DFT results

rVV10 predicts that C9H7As3 (P-1) (external pressure of 1 GPa) (remark: without LO-TO splitting) has a highest-frequency Γ mode without LO–TO splitting of 3124 cm⁻¹. r2SCAN+U gives CuNi2O8P2 (P2_1/c) a bulk-to-shear modulus ratio of 1.86, a longitudinal sound velocity of 6.46 km/s, a transverse sound velocity of 3.61 km/s, an average sound velocity of 4.02 km/s, a θD of 541 K and a minimal lattice thermal conductivity (k_min) of 1.6 W m-1 K-1. r2SCAN+rVV10 gives Mg2N2Ti (P-3m1) an interlayer sliding barrier of 4.19 meV Å⁻² and a barrier height for layer gliding (at the higher-barrier gap where there are two) of 4.19 meV Å⁻². DFT-r2SCAN gives Sr2Pd4AuAs3 (P-4m2) a ρ of 8.37 g cm⁻³. DFT-r2SCAN gives BaZr2O5 (C2/m) a bulk-to-shear modulus ratio of 2.33, a longitudinal sound velocity of 6.03 km/s, a transverse sound velocity of 3.15 km/s, an average sound velocity of 3.52 km/s, a θD of 423 K and a minimal lattice thermal conductivity (k_min) of 1.1 W m-1 K-1. r2SCAN+U gives Li4Mn3O8 (R-3m) an enthalpy of formation of -2.09 eV per atom. DFT-r2SCAN gives the (10-11) Ir surface (P6_3/mmc) (top layer half a plane of Ir, then Ir and Ir) a mean in-plane tensile surface stress of 3.8 N/m. DFT-r2SCAN gives AlBIr2La (Cmcm) a La-5d N(EF) per eV per La atom of 0.57, a La-4f N(EF) per eV per La atom of 0.077, an Ir-5d N(EF) per eV per Ir atom of 0.43, an Al-3p N(EF) per eV per Al atom of 0.41 and a B-2p N(EF) per eV per B atom of 0.27. r2SCAN+rVV10 predicts that the (11-20) surface of WTe (P63/m) has a work function of 5.02 eV. r2SCAN shifted to the HSE06 gap predicts that Ca3EuO12Zr4 (Pm) has a computed absorption threshold measured from the band-gap energy of 0.16 eV, an absorption threshold for vertical transitions at α = 10 μm⁻¹ of 6.24 eV, an α_dir(589 nm) of 3.9 per μm and an ideal solar cell efficiency for a 0.5 μm thick absorber with direct absorption only of 20.3 %. r2SCAN+U and HSE06 gives Zr11VO24 (P1) (remark: signs depend on the cell's orientation) a d21 coefficient of -1.0 pC/N, a d22 coefficient of -1.0 pC/N, a d23 coefficient of 1.1 pC/N, a d24 coefficient of -0.5 pC/N, a d25 coefficient of 0.5 pC/N and a d26 coefficient of 0.5 pC/N. DFT-PBEsol gives Y2HfN3 (P-3m1) a compression modulus of 206 GPa. DFT-r2SCAN predicts that Yb2Fe12P7 (P-6) has a total magnetic moment per atom of 0.00 μ_B/atom. DFT-r2SCAN gives the Si-Si pair (Si_Hf–Si_Hf) in HfO4Si (I4_1/amd) (remark: Si_Hf–Si_Hf(+4) may not be converged) a transition level ε(+4/+3) measured from the VBM of -0.64 eV. DFT-r2SCAN gives O6RuSbZn (P4_2nm) (at a temperature of 300 K) a wavenumber below which modes carry 50% of the heat in a polycrystal with 100 nm grains of 97 cm⁻¹ and a wavenumber below which modes carry 90% of the heat in a polycrystal with 100 nm grains of 213 cm⁻¹. DFT-PBEsol gives AlAsPTl (R3m) a frequency of the lowest Γ-point optical mode (negative values denote imaginary frequencies) of 31.06 cm⁻¹. DFT-r2SCAN gives Co2RuIr2 (P-3m1) a Co spin moment magnitude (with SOC) of 2.04 Bohr magnetons. r2SCAN + spin-orbit coupling gives Ga2Rh3V (P4/mmm) an orbital moment per V atom (M ∥ c) of -0.004 Bohr magnetons. DFT-r2SCAN predicts that ZrSnGe (C2/m) has a computed VBM–CBM gap of 0.00 eV. r2SCAN+rVV10 gives C6H28As4N2O20Zn4 (P-1) a N 2p orbital occupancy per atom of 3.0, a band center ε_2p − E_VBM of occupied N states of -6.53 eV, a H 1s orbital occupancy per atom of 0.5, a band center ε_1s − E_VBM of occupied H states of -5.60 eV, a Zn 3d orbital occupancy per atom of 9.9 and a band center ε_3d − E_VBM of occupied Zn states of -3.75 eV. DFT-PBEsol predicts that SiZn2 (P-3m1) has a compression modulus of 93 GPa. DFT-HSE06 predicts that Sc5CoNi4 (P4/mmm) has a total magnetic moment per atom of 0.27 μ_B/atom. DFT-HSE06 gives BaH4N2 (I4_1/amd) a computed VBM–CBM gap of 3.46 eV. DFT-r2SCAN predicts that the (100) alpha-AlBaF5 surface (top layer F, then F, F and F) has an out-of-plane displacement of outer fluorine atoms (positive away from the slab centre) of -0.16 Å.